First-principles data

Task: estimate the PET-OMat-S (machine-learned potential) result for Al1 Au1 S1 Se1 [R3m, No. 160].
Answer: unit cell volume (hexagonal axes) 227.5 Å³, number of formula units Z 3 and volume per atom 18.96 Å³

Task: estimate the LAK result for Ga3 Ir1 La1 [I4mm, No. 107].
Answer: unit cell volume (Z = 2) 206.8 Å³ and volume per atom 20.68 Å³

Task: estimate the GAM result for Ag2ZnPbSe4 [I-4].
Answer: volume of the unit cell 482.6 Å³ and number of formula units Z 2

Task: estimate the r2SCAN result for Np1 O5 Sr1 Zn1 [C2/c, No. 15].
Answer: unit cell volume 487.4 Å³ and number of formula units Z 4

Q: What does LDA give for I1 Li4 N1 [R-3m, No. 166]?
A: The volume of the unit cell (hexagonal axes) is 266.4 Å³, the number of atoms in the cell is 18 and the volume per atom is 14.80 Å³.

Task: estimate the r2SCAN result for N2 Nb1 Ti1 [P4/mmm, No. 123].
Answer: conventional cell volume 40.72 Å³ and number of atoms in the cell 4

Task: estimate the r2SCAN result for wakefieldite (yttrium orthovanadate).
Answer: unit cell volume 319.7 Å³, number of atoms in the cell 24 and volume per atom 13.32 Å³

Task: estimate the AM05 result for α-Bi2O3 [P21/c].
Answer: unit-cell volume 331.8 Å³ and number of formula units Z 4

Q: What does PET-OMat-S (machine-learned potential) give for Co1 Fe3 Sn8 [P422, No. 89] (remark: not the ground state)?
A: The cell volume (Z = 1) is 229.9 Å³.

Task: estimate the r2SCAN result for NiRu3Ga4 [Pmmm].
Answer: conventional cell volume (8 atoms) 105.2 Å³

Task: estimate the PBE result for BaMnCu2 [P4/mmm].
Answer: conventional cell volume 81.36 Å³, number of formula units Z 1 and volume per atom 20.34 Å³

Q: What does PBEsol give for cesium hexafluoroaluminate [I4/mmm, No. 139]?
A: The cell volume V is 398.7 Å³ and the number of atoms in the cell is 20.

Q: What does LDA give for Hg2 Mg2 S3 Se1 [R3m, No. 160]?
A: The unit cell volume (hexagonal axes, 24 atoms) is 577.5 Å³.

Q: What does SevenNet-l3i5 (machine-learned potential) give for SnTaNbO6 [Cm]?
A: The volume of the conventional unit cell (Z = 2) is 269.8 Å³.

Q: What does r2SCAN give for Ba3 Fe1 O7 Rh1 [I4mm, No. 107]?
A: The cell volume (24 atoms) is 337.0 Å³.

Task: estimate the PBEsol result for LaWSbO6 [P21/c].
Answer: unit-cell volume 520.2 Å³ and number of atoms in the cell 36

Task: estimate the r2SCAN result for B2 O6 Sn1 Ti1 [R-3, No. 148].
Answer: unit cell volume (hexagonal axes, 30 atoms) 333.9 Å³

Task: estimate the WC result for Cs1 Lu1 S2 [P6_3/mmc, No. 194].
Answer: unit cell volume (Z = 2) 214.1 Å³

Task: estimate the PBEsol result for Al1 In1 N2 [Pmn2_1, No. 31].
Answer: volume of the unit cell 101.9 Å³ and number of atoms in the cell 8

Task: estimate the PET-OMat-S (machine-learned potential) result for Co2 Nb1 Ru1 [Pmm2, No. 25].
Answer: unit cell volume (Z = 3) 156.9 Å³

Task: estimate the rVV10 result for I2 S1 Si1 [C2/m, No. 12].
Answer: cell volume 518.7 Å³, number of atoms in the cell 16 and volume per atom 32.42 Å³

Q: What does AM05 give for Br2 Ca1 O6 [C2/c, No. 15]?
A: The volume of the unit cell (36 atoms) is 527.0 Å³.

Task: estimate the LDA result for In2 Nb1 O8 Ta1 [P2, No. 3].
Answer: volume of the conventional unit cell 141.6 Å³, number of formula units Z 1 and volume per atom 11.80 Å³

Task: estimate the PBE result for phosphoric acid [P2_1/c, No. 14].
Answer: cell volume V 367.7 Å³ and number of formula units Z 4